Compound & Symmetry & Method & Electrons per atom (filled shells, K 3p) & Band centre from the valence band top (filled shells, K 3p) [eV] & Electrons per atom (filled shells, Cu 3d) & Band centre from the valence band top (filled shells, Cu 3d) [eV] & Electrons per atom (filled shells, U 6d) & Electrons per atom (filled shells, U 5f) \\
\hline
K$_2$CuUCl$_8$ & P2/m & r²SCAN+U & 6.0 & -13.12 & 9.6 & -0.68 & 2.4 & 2.6 \\